Within r2SCAN, Y2GeRuO8 [C2, no. 5] is found to have an electron mass (along a) of 1.4 m_e, an electron mass (along b) of 14 m_e and an electron mass (normal to the ab plane) of 47 m_e.

NiAg2 [I4/mmm, no. 139] was studied in r2SCAN, where its lowest optical phonon at the zone centre (negative if imaginary) equals 104.6 cm⁻¹.

Nb2VB6 [P6/mmm, no. 191] was studied in r2SCAN, where its interband ε2 (3 eV) equals 10 and its interband ε2 (5 eV) equals 9.7.

Within r2SCAN, MgIn3Ga3 [R-3] is found to have a nearest neighbours (Ga–Ga) of 2.93 Å, a nearest neighbours (In–Ga) of 2.97 Å and a nearest neighbours (Mg–Ga) of 2.97 Å.

Sc4Bi2AsTe [P2/m, no. 10] was studied in r²SCAN+rVV10, where its volume equals 24.6 Å³/atom.

SnAsSe3 [P6_3mc, no. 186] was studied in r²SCAN+rVV10, where its electrons per atom (filled shells, Se 4p) equals 4.3 and its band centre from the Fermi level (filled shells, Se 4p) equals -3.26 eV.

Ba2CN2BrI [Cm, no. 8] (at 6 GPa) was studied in HSE06+BSE, where its binding energy of the lowest direct exciton equals 1.052 eV, its energy of the lowest bright exciton equals 4.354 eV and its refractive index at 589 nm with excitons equals 2.149.

Within r²SCAN+rVV10, Hg3BeS4 [I-42m, no. 121] is found to have a net moment of 0.00 μB/atom.

Within r²SCAN+rVV10, Sc4C3 [I-43d] is found to have a density of 3.87 g/cm³, an energy above competing phases of -57 meV/atom and a cohesive energy of 6.38 eV/atom.

Within MACE-MPA-0 (machine-learned potential), In6NPAs4 [Pm] (remark: without LO-TO splitting) is found to have a top optical phonon of 448 cm-1.

TaFeB4 [P6/mmm, no. 191] was studied in r2SCAN, where its largest spin moment within a sphere equals 2.76 μB.

PbUO4 [C2/c] was studied in r²SCAN shifted to the HSE06 gap + spin-orbit coupling, where its refractive index at long wavelengths equals 2.21, its electronic permittivity equals 4.89, its refractive index at 589 nm equals 2.29, its birefringence at long wavelengths equals 0.151, its birefringence at 589 nm equals 0.157 and its Abbe number equals 20.

Within r2SCAN, CaSc4 [I4/mmm, no. 139] is found to have a net moment of 0.00 μB/atom.

awaruite (FeNi3) was studied in optB86b-vdW, where its net moment equals 1.19 μB/atom. In experiments on FeNi3 (Pm-3m), the saturation moment per atom is 1.22 μB (single crystal, 300 K, atomically ordered, volume magnetization).

ZnGa2SiSb4 [P222_1, no. 17] was studied in HSE06+D3, where its volume equals 27.0 Å³/atom.

Within GW (G0W0 from HSE06), Rb2MgIBr3 [Immm] (at 4.5 GPa) is found to have a calculated band gap of 6.28 eV.

Ti3Mn2 [I4/mmm, no. 139] (u: 5.4, double counting: fixed, bands: r2scan, kelvin: 600) was studied in r²SCAN+DMFT at 600 K with U = 5.4 eV and a fixed double counting, paramagnetic, where its paramagnet's gap by DMFT equals 0.0 eV, its mass enhancement by DMFT equals 1.25, its electronic heat capacity coefficient γ by DMFT, per formula unit equals 15.4 mJ/(mol K²), its paramagnet's largest lasting local moment along one axis by DMFT equals 0.19 μB and its largest instantaneous local moment along one axis by DMFT equals 1.77 μB.

SmPtF7 [P2_1/c, no. 14] was studied in r2SCAN, where its bulk over shear modulus equals 1.74, its longitudinal sound speed equals 3.90 km/s, its transverse sound speed equals 2.23 km/s, its mean sound speed equals 2.48 km/s, its Debye temperature equals 301 K and its minimum lattice thermal conductivity equals 0.78 W/(m K).

The point defect V_C in Al4CO4 (aluminium tetraoxycarbide) [Cmc2_1, no. 36] was studied in HSE06 (remark: further charges may be stable), where its transition level above valence band (-1/-2) equals 5.18 eV and its transition level below conduction band (-1/-2) equals 0.01 eV.

Within r²SCAN+rVV10, the (001) facet of antiperovskite Sr3GeO [Pnma, no. 62] (remark: perhaps lowered by a distortion) is found to have a surface energy of 0.75 J/m2.

La5Rh2Pd2 [Cmce] was studied in r2SCAN, where its nearest neighbours (La–Rh) equals 2.97 Å, its nearest neighbours (Rh–Rh) equals 2.97 Å and its nearest neighbours (La–Pd) equals 3.06 Å.

Ba6SbAs2P [P21/c] was studied in r²SCAN+rVV10, where its electrons per atom (filled shells, As 4s) equals 1.8, its band centre from the valence band top (filled shells, As 4s) equals -8.66 eV, its electrons per atom (filled shells, As 4p) equals 4.9, its band centre from the valence band top (filled shells, As 4p) equals -0.67 eV, its electrons per atom (filled shells, P 3p) equals 5.0 and its band centre from the valence band top (filled shells, P 3p) equals -0.87 eV.

Within r²SCANh, LaSc(BH4)6 [P-31c] is found to have a calculated least direct gap of 5.15 eV, a density of 1.36 g/cm³ and an energy above competing phases of 6 meV/atom.

HfPd3Pt4 [Immm, no. 71] was studied in r2SCAN, where its calculated band gap with spin-orbit coupling equals 0.00 eV.